Computed values

Rh7Ir in Fm-3m, No. 225
functional: PBEsol+DMFT
electronic specific heat coefficient: 28.600 mJ/(mol K²)

Mn2Nb3Ta in Fmm2, No. 42
functional: PBEsol+DMFT
electronic specific heat coefficient: 28.440 mJ/(mol K²)

Fe2LaSi in C2/m, No. 12
functional: PBEsol+DMFT
electronic specific heat coefficient: 72.56 mJ/(mol K²)

Pt4NbS6Se4 in P3m1, No. 156, ε_[11-20] = +0.8%, uniaxial
functional: PBEsol+DMFT
electronic specific heat coefficient: 8.85 mJ/(mol K²)

GaPdSc (001) in Pnma, No. 62, thickness t = 7.5 Å
functional: PBEsol+DMFT
electronic specific heat coefficient: 6.345 mJ/(mol K²)

Nb2NiAs in P21/m
functional: PBEsol+DMFT
electronic specific heat coefficient: 6.720 mJ/(mol K²)

Mo2V2S4TeSe3 in Pm, No. 6
functional: PBEsol+DMFT
electronic specific heat coefficient: 33.19 mJ/(mol K²)

V2WTaGe2 in P4mm, No. 99
functional: PBEsol+DMFT
electronic specific heat coefficient: 13.374 mJ/(mol K²)

NiRu2 (001) in Cmcm, No. 63, thickness t = 4.2 Å
functional: PBEsol+DMFT
electronic specific heat coefficient: 15.141 mJ/(mol K²)

Ti3Ni2Pt3Co in Imm2, No. 44
functional: PBEsol+DMFT
electronic specific heat coefficient: 32.022 mJ/(mol K²)

Au2RhSc in P4/mmm, No. 123
functional: PBEsol+DMFT
electronic specific heat coefficient: 1.852 mJ/(mol K²)

Ag2Nb3 in Fmmm, No. 69
functional: PBEsol+DMFT
electronic specific heat coefficient: 9.605 mJ/(mol K²)

Cu5Co in C2/m, No. 12, in the unit cell of CoNi5
functional: PBEsol+DMFT
electronic specific heat coefficient: 16.008 mJ/(mol K²)

V2Nb2CN3 (11-20) in P3m1, No. 156, thickness t = 4.3 Å
functional: PBEsol+DMFT
electronic specific heat coefficient: 18.608 mJ/(mol K²)

Al2Co2Si in P-3m1, No. 164, ε_[0001] = -1%, uniaxial
functional: PBEsol+DMFT
electronic specific heat coefficient: 8.975 mJ/(mol K²)

Fe3PdB2 in Fmm2
functional: PBEsol+DMFT
electronic specific heat coefficient: 130.32 mJ/(mol K²)

In2Pd4Zr3 in P-3m1, No. 164
functional: PBEsol+DMFT
electronic specific heat coefficient: 10.251 mJ/(mol K²)

Al3Ni in Pmmm, No. 47
functional: PBEsol+DMFT
electronic specific heat coefficient: 3.964 mJ/(mol K²)

Co2ZrMg in Fm-3m, No. 225, biaxially strained by +3% in the (110) plane
functional: PBEsol+DMFT
electronic specific heat coefficient: 4.300 mJ/(mol K²)

ZrV2SnSe8 in C2
functional: PBEsol+DMFT
electronic specific heat coefficient: 43.84 mJ/(mol K²)

FeCaGe2 in Cmcm, No. 63
functional: PBEsol+DMFT
electronic specific heat coefficient: 23.616 mJ/(mol K²)

CoNbP (100) in Pnma, No. 62, thickness t = 6.1 Å
functional: PBEsol+DMFT
electronic specific heat coefficient: 4.668 mJ/(mol K²)

CoFeSc4 in P4/mmm, No. 123
functional: PBEsol+DMFT
electronic specific heat coefficient: 15.636 mJ/(mol K²)

NbS in P-6m2, No. 187
functional: PBEsol+DMFT
electronic specific heat coefficient: 3.680 mJ/(mol K²)